Simulation summary

| crystal | symmetry | system | theory | result |
|---|---|---|---|---|
| ordered ZnTe₀.₅Se₀.₅ | R3m, No. 160 | point defect v_Te | r²SCAN+rVV10 with HSE06 band edges | emission width at 300 K (hole capture at charge -2) 0.31 eV |
| Rb₂CoSe₂ | Ibam, No. 72 | - | r²SCAN+rVV10 | electron density of states mass 15 m_e; effective density of conduction states at 300 K 1.5e+21 per cm³; distance to the next conduction band of its spin 0.05 eV; hole mass 3.6 m_e; hole density of states mass 10 m_e; effective density of valence states at 300 K 8.4e+20 per cm³ |
| I-42d MgSiAs2(001) on Fm-3m NdN(100) | - | - | r²SCAN+rVV10 | work of separation 1.38 J/m²; shortest distance across 1.93 Å; interface dipole 1.88 eV |
| KNa₂LiRh₂O₆ | C2/m, No. 12 | - | r2SCAN | energy above hull 32 meV/atom; cohesive energy 4.11 eV/atom; density 4.83 g/cm³ |